Pt3GeSi2 (space group P21/m) was studied in DFT-r2SCAN, where its nearest neighbours (Pt–Si) equals 2.42 Å and its nearest neighbours (Pt–Ge) equals 2.51 Å.
Within r²SCAN+rVV10, the (120) surface of γ-cesium tin tribromide is found to have a surface energy of 0.21 J/m2.
Within DFT-r2SCAN, rhombohedral BaCuGaPt (space group R3m) is found to have a plasma frequency of 4.99 eV, a rms Fermi velocity of 6.42 ×10⁵ m/s, a resistivity times mean free path of 14.2 ×10⁻¹⁶ Ω m², a lowest plasma frequency of 2.40 eV, a highest plasma frequency of 5.87 eV and a resistivity times mean free path along best axis of 10.8 ×10⁻¹⁶ Ω m².
P-type conduction in orthorhombic ordered CaTe$_{0.8}$Se$_{0.2}$ (space group Immm) was studied in HSE06 + spin-orbit coupling, where its highest power factor over relaxation time (300 K) equals 4.2 ×10¹⁰ W/(m K² s), its highest power factor over relaxation time (600 K) equals 12 ×10¹⁰ W/(m K² s) and its highest power factor over relaxation time (900 K) equals 20 ×10¹⁰ W/(m K² s).
Ti2Ta3Ge3 (space group P63/mcm) was studied in DFT-r2SCAN, where its volume equals 16.1 Å³/atom.
Within DFT-r2SCAN, tetragonal GeNbY (space group P4/nmm) is found to have a mean Bader charge (Y) of 1.51 e, a mean Bader charge (Nb) of 0.41 e and a mean Bader charge (Ge) of -1.92 e.
TiTaIr2 (space group Pm) was studied in DFT-r2SCAN, where its formation energy equals -0.78 eV/atom.
monoclinic Ba$_3$Pd$_4$Zn$_2$ (space group C2/m) was studied in DFT-r2SCAN, where its permittivity at 633 nm (ε1) equals -0.91 and its permittivity at 633 nm (ε2) equals 12.
monoclinic Mn$_2$N$_8$NiSr$_8$ (space group C2/m) was studied in DFT-r2SCAN, where its mean Bader basin volume (Sr) equals 19.0 Å³, its mean Bader basin volume (Ni) equals 26.4 Å³, its mean Bader basin volume (Mn) equals 15.0 Å³ and its mean Bader basin volume (N) equals 18.5 Å³.
beta-molybdenum diboride (space group R-3m) was studied in DFT-r2SCAN, where its absorption of a small sphere in water (400 to 700 nm) equals 14 μm²/μm³ and its absorption of a small sphere in water (700 to 1350 nm) equals 6.5 μm²/μm³.
tetragonal CCoLa$_2$Pt (space group P4/mmm) was studied in DFT-r2SCAN, where its interband ε2 (0.5 eV) equals 25, its interband ε2 (0.75 eV) equals 23, its interband ε2 (1 eV) equals 25, its interband ε2 (1.25 eV) equals 18, its interband ε2 (1.5 eV) equals 18 and its interband ε2 (2 eV) equals 19.
Within DFT-HSE06, rhombohedral AlAs$_3$Ga$_4$P$_2$ (space group R3m) is found to have a calculated band gap of 1.89 eV.
Within DFT-r2SCAN, tetragonal LaPtSi (space group I4$_1$md) is found to have a field gradient Vzz (La) of 3.63 ×10²¹ V/m², a field gradient's asymmetry (La) of 0.63, a quadrupole coupling size (La) of 18.1 MHz, a highest NQR line (La) of 3.71 MHz and a field gradient Vzz (Si) of 1.16 ×10²¹ V/m².
Within r²SCAN with HSE06 band edges, Os on a 6H-SiC(0001) substrate (remark: this method failed its lab check) is found to have an electron barrier of 1.86 eV and a hole barrier of 1.05 eV.
monoclinic AsN$_6$PZn$_4$ (space group Cm) (ε$_{biax}$ = +2% in the (010) plane) was studied in DFT-PBEsol (remark: without LO-TO splitting), where its highest zone-center phonon frequency equals 915 cm-1.
orthorhombic BaIn$_3$Ni$_2$ (space group Cmcm) was studied in DFT-r2SCAN, where its nearest neighbours (Ni–In) equals 2.58 Å and its nearest neighbours (Ba–In) equals 3.48 Å.
Within DFT-HSE06, the (101) surface of orthorhombic AsS$_3$Sb (space group Pnma) (top layer S, then S, from the bulk band edges) is found to have a surface ionization energy of 6.21 eV.
Within DFT-r2SCAN, tetragonal AsB$_2$P (space group I-42d) is found to have a shear modulus of 155 GPa and a Young's modulus of 349 GPa.
Within r²SCAN+rVV10, monoclinic SrSn$_2$Br$_6$·5H$_2$O (space group C2/c) is found to have an electrons per atom (filled shells, H 1s) of 0.4, a band centre from the valence band top (filled shells, H 1s) of -7.74 eV, an electrons per atom (filled shells, Br 4p) of 5.5 and a band centre from the valence band top (filled shells, Br 4p) of -1.80 eV.
Within DFT-r2SCAN, karrooite (MgTi2O5) (space group Cmcm) is found to have an elastic constant (C44) of 82.4 GPa, an elastic constant (C55) of 90.5 GPa and an elastic constant (C66) of 55.3 GPa.
Within r²SCAN with HSE06 band edges, the vacancy ($\mathrm{V_{Si}}$) in open-framework silicon (Si24) (space group Cmcm) (Wyck. 8f, x/a = 0, y/b = 0.03, z/c = 0.09) (remark: In silicon so small a cell misses the pairing of the vacancy's bonds, so +1 comes out stable, which it isn't, and in r2SCAN the levels were 0.4 eV off) is found to have a unpaired electrons (charge 0) of 0.00 and a unpaired electrons (charge -1) of 1.
monoclinic GeP$_2$Sr$_5$ (space group P2$_1$/c) was studied in DFT-HSE06, where its net magnetic moment equals 0.00 μB/atom.
hexagonal MgSmTl (space group P-62m) was studied in DFT-r2SCAN, where its plasma frequency equals 1.27 eV, its rms Fermi velocity equals 4.08 ×10⁵ m/s, its resistivity times mean free path equals 134 ×10⁻¹⁶ Ω m², its lowest plasma frequency equals 0.95 eV, its highest plasma frequency equals 1.74 eV and its resistivity times mean free path along best axis equals 74.7 ×10⁻¹⁶ Ω m².
a-Zr$_{20.4}$Y$_{7.3}$Ti$_{6.9}$O$_{65.5}$ was studied in r²SCAN+rVV10 (remark: a learned potential made the glass), where its harmonic heat capacity (500 K) equals 0.576 J/(g K) and its harmonic heat capacity (600 K) equals 0.594 J/(g K).